Computed values

| Formula | Space group | Theory | Remark | Result |
|---|---|---|---|---|
| tetragonal Zn2CuRu | No. 123 | MACE-MPA-0 (machine-learned potential) | - | conventional cell volume 53.41 Å³; number of formula units Z 1 |
| monoclinic Cu2Rh2Ni5 | No. 12 | r²SCAN | - | conventional cell volume 208.6 Å³; number of formula units Z 2 |
| Pt3PbSn5 | Imm2 | r²SCAN | - | conventional cell volume 417.2 Å³; number of formula units Z 2; volume per atom 23.18 Å³ |
| tetragonal Y5C | No. 87 | r²SCAN | - | conventional cell volume 347.6 Å³; number of formula units Z 2 |
| VCrPt6 | P-6m2 | r²SCAN | - | conventional cell volume 118.2 Å³; number of atoms in the cell 8; volume per atom 14.77 Å³ |
| InSn3 | Fm-3m | GGA-PBE | doubtful: the k-mesh, or the interpolation on it, may be too coarse | conventional cell volume (Z = 4) 444.7 Å³; volume per atom 27.79 Å³ |
| SrSeBr | P21/c | vdW-DF-cx | - | conventional cell volume 334.0 Å³; number of atoms in the cell 12 |
| NaAlGe | F-43m | r²SCAN | - | conventional cell volume (12 atoms) 252.7 Å³ |
| trigonal BeZnAsH | No. 156 | PET-OMat-S (machine-learned potential) | - | conventional cell volume (4 atoms) 51.40 Å³ |
| rhombohedral Hg2CdMgTe4 | No. 160 | GGA-PBEsol | - | conventional cell volume (hexagonal axes, 24 atoms) 821.3 Å³; volume per atom 34.22 Å³ |
| triclinic Hf2GaO4 | No. 2 | r²SCAN | - | conventional cell volume 539.7 Å³; number of formula units Z 6 |
| tetragonal ordered Hg0.5Zn0.5Te | No. 115 | SCAN | - | conventional cell volume (4 atoms) 124.2 Å³ |
| orthorhombic RuIrSi2 | No. 31 | GGA-PBEsol | - | conventional cell volume 107.7 Å³; number of formula units Z 2 |
| tetragonal Pd8Ni4Y | No. 139 | r²SCAN | - | conventional cell volume (Z = 2) 381.2 Å³; volume per atom 14.66 Å³ |
| tetragonal AlCu2BSe4 | No. 82 | r²SCAN | - | conventional cell volume 307.2 Å³; number of formula units Z 2 |
| monoclinic GeSi2N4 | No. 6 | GGA-PBEsol | - | conventional cell volume 156.9 Å³; number of formula units Z 2 |
| Ti3Pd4Si4 | Immm | HSE | - | conventional cell volume 326.5 Å³; number of formula units Z 2 |
| trigonal ordered Ga0.5Al0.5P | No. 156 | MACE-MPA-0+D3(BJ) (machine-learned potential) | - | conventional cell volume 81.39 Å³; number of atoms in the cell 4; volume per atom 20.35 Å³ |
| orthorhombic Al6Re | No. 63 | r2SCAN+rVV10 | - | conventional cell volume 446.6 Å³; number of atoms in the cell 28 |
| hexagonal Zn2Co3Mg | No. 189 | r²SCAN | - | conventional cell volume (6 atoms) 76.32 Å³ |
| tetragonal PdSrSi3 | No. 107 | AM05 | - | conventional cell volume 182.3 Å³; number of atoms in the cell 10; volume per atom 18.23 Å³ |
| tetragonal PtRhSc2 | No. 123 | r²SCAN | - | conventional cell volume (Z = 1) 68.56 Å³ |
| WC-type NbN | - | GGA-PBEsol | - | conventional cell volume 21.31 Å³; number of atoms in the cell 2 |
| cubic PbZr3O8 | No. 215 | r²SCAN | - | conventional cell volume (12 atoms) 138.5 Å³ |
| V2OS2 | I4/mmm | r2SCAN+D4 | - | conventional cell volume 164.9 Å³; number of formula units Z 2 |
| tetragonal WTa2ZrC4 | No. 119 | PET-MAD-S 1.6 (machine-learned potential) | - | conventional cell volume (Z = 2) 180.7 Å³ |
| rhombohedral Mo3Hf2C5 | No. 166 | PET-MAD-S 1.6 (machine-learned potential) | - | conventional cell volume (hexagonal axes) 331.9 Å³; number of atoms in the cell 30 |
| SrPbFeTaO6 | F-43m | r²SCAN | not the ground state | conventional cell volume 507.9 Å³; number of formula units Z 4; volume per atom 12.70 Å³ |
| rhombohedral CuTe | No. 166 | r²SCAN | - | conventional cell volume (hexagonal axes, Z = 12) 574.1 Å³ |
| orthorhombic Pb6Pd2Ni2Ca | No. 38 | r²SCAN | - | conventional cell volume (22 atoms) 499.6 Å³ |
| Cs4NbSbS3 | R3m | r2SCAN+rVV10 | - | conventional cell volume (hexagonal axes) 1083 Å³; number of atoms in the cell 27; volume per atom 40.10 Å³ |
| tetragonal TlAs | No. 129 | r2SCAN+rVV10 | - | conventional cell volume (4 atoms) 100.1 Å³ |